Calculated properties

| formula | space group | theory | result |
|---|---|---|---|
| Ba2PbZrO6 | Fm-3m | DFT-r2SCAN | density-of-states mass of conduction electrons 0.79 m0; effective DOS N$_c$ (T = 300 K) 1.8e+19 cm^-3; energy separation to the next conduction band 2.71 eV; hole effective mass 2.0 m0; hole DOS effective mass 7.2 m0; effective density of states at the valence band edge at 300 K 4.9e+20 cm^-3 |
| RbCuPdS5 | P21/m | DFT-r2SCAN | density-of-states mass of conduction electrons 5.2 m0; effective DOS N$_c$ (T = 300 K) 2.9e+20 cm^-3; energy separation to the next conduction band 0.00 eV; hole effective mass 1.3 m0; hole DOS effective mass 2.7 m0; effective density of states at the valence band edge at 300 K 1.1e+20 cm^-3 |
| Y2MnSnO6 | R3 | r2SCAN+U | density-of-states mass of conduction electrons 0.45 m0; effective DOS N$_c$ (T = 300 K) 7.6e+18 cm^-3; energy difference from the first conduction band to the next with the same spin 1.46 eV; hole effective mass 3.1 m0; hole DOS effective mass 4.6 m0; effective density of states at the valence band edge at 300 K 2.5e+20 cm^-3 |
| Li2CdIrF8 | Cmmm | DFT-r2SCAN | density-of-states mass of conduction electrons 23 m0; effective DOS N$_c$ (T = 300 K) 2.7e+21 cm^-3; energy difference from the first conduction band to the next with the same spin 2.57 eV; ΔE from CBM to opposite-spin CBM 2.28 eV; hole effective mass 7.8 m0; hole DOS effective mass 5.7 m0 |